First-principles data

Within rVV10, Sn4ZrS5Se5 (space group P3m1) is found to have a cell volume V of 377.2 Å³, a number of atoms in the cell of 15 and a volume per atom of 25.15 Å³.